Simulation summary

- Pt<sub>3</sub>PdSi<sub>4</sub> (space group Pm, No. 6): LDA cell volume 117.2 Å³, number of formula units Z 1
- Fr<sub>2</sub>CsK<sub>3</sub>Br<sub>6</sub> (space group C2/m, No. 12): PBEsol cell volume 993.0 Å³, number of formula units Z 2
- Hf<sub>2</sub>ZrS<sub>4</sub>Te<sub>2</sub> (space group P3m1, No. 156): vdW-DF3-opt1 cell volume (Z = 1) 217.8 Å³
- CoIn<sub>2</sub> (space group P4/mmm, No. 123): SevenNet-0 (machine-learned potential) cell volume 59.18 Å³, number of atoms in the cell 3, volume per atom 19.73 Å³
- TiNbAl<sub>6</sub> (space group C2/m, No. 12): PBE cell volume 255.0 Å³, number of formula units Z 2
- Y2AgAu (space group Fm-3m): r2SCAN cell volume (16 atoms) 373.4 Å³
- Ti<sub>4</sub>Pt<sub>4</sub>AlInSb<sub>2</sub> (space group I-4, No. 82): MS0 cell volume 457.5 Å³, number of formula units Z 2, volume per atom 19.06 Å³
- ZnAuPS<sub>4</sub> (space group I-4, No. 82): r2SCAN cell volume (14 atoms) 303.4 Å³
- Ba<sub>2</sub>RhZnSe<sub>6</sub> (space group Fm-3m, No. 225): SOGGA11 (remark: doubtful) cell volume (Z = 4) 1002 Å³, volume per atom 25.06 Å³
- La<sub>10</sub>Sn<sub>3</sub>Sb<sub>3</sub> (space group P-62m, No. 189): r2SCAN+rVV10 cell volume 535.8 Å³, number of formula units Z 1
- K<sub>2</sub>GeF<sub>6</sub> (space group P-3m1, No. 164): PET-OMAD-S (machine-learned potential) cell volume 128.3 Å³, number of atoms in the cell 9
- α-Mg<sub>3</sub>Bi<sub>2</sub>: revPBE cell volume 147.1 Å³, number of atoms in the cell 5
- K<sub>4</sub>I<sub>3</sub>Br (space group Pm-3m, No. 221): PBE cell volume 354.2 Å³, number of formula units Z 1
- KBa2WO6 (space group P21/c): r2SCAN cell volume 336.0 Å³, number of formula units Z 2
- Y4MnRe5Ni2Si8 (space group I-42m): r2SCAN cell volume (40 atoms) 657.9 Å³
- GaBi (space group Fm-3m, No. 225): HISS cell volume 205.7 Å³, number of formula units Z 4, volume per atom 25.71 Å³
- LaAlN<sub>2</sub> (space group P3<sub>1</sub>21, No. 152): r2SCAN cell volume 175.4 Å³, number of atoms in the cell 12
- Cs<sub>2</sub>Ga<sub>2</sub>As<sub>2</sub>O (space group C2/m, No. 12): HSE06 cell volume (Z = 2) 377.5 Å³
- RbGeH<sub>3</sub> (space group P2<sub>1</sub>/m, No. 11): PBEsol cell volume (Z = 2) 178.8 Å³
- NaCl-type ScS: PBE cell volume 142.0 Å³, number of atoms in the cell 8
- HfZr (space group P-6m2, No. 187): PBE cell volume 45.85 Å³, number of formula units Z 1, volume per atom 22.92 Å³
- HgZn3Te4 (space group Cm): HSE06 cell volume (16 atoms) 487.8 Å³, volume per atom 30.49 Å³
- Yb<sub>2</sub>AmSbO<sub>6</sub> (space group P2<sub>1</sub>/c, No. 14): r2SCAN cell volume (20 atoms) 277.8 Å³
- AgZnCdAlS4 (space group I-4): PET-OMat-S (machine-learned potential) cell volume (16 atoms) 356.6 Å³
- Pb<sub>2</sub>TiO<sub>4</sub> (space group Imm2, No. 44): r2SCAN cell volume (Z = 2) 216.4 Å³
- Rb3P7 (space group R3c): HSE06 cell volume (hexagonal axes, Z = 6) 1970 Å³
- normal spinel MgIn<sub>2</sub>O<sub>4</sub>: AM05 cell volume (Z = 8) 718.8 Å³
- InB<sub>3</sub>P<sub>4</sub> (space group P-43m, No. 215): WC cell volume 117.1 Å³, number of formula units Z 1, volume per atom 14.64 Å³
- Na4Si3Ge (space group Pmm2): PET-OMAD-S (machine-learned potential) cell volume 188.8 Å³, number of formula units Z 1
- CuSnF<sub>7</sub> (space group Imma, No. 74): r2SCAN cell volume 520.9 Å³, number of atoms in the cell 36, volume per atom 14.47 Å³
- Ti (space group Fm-3m, No. 225): PBEsol cell volume 66.36 Å³, number of atoms in the cell 4
- CsYSeS (space group P-3m1, No. 164): r2SCAN+rVV10 cell volume (8 atoms) 241.5 Å³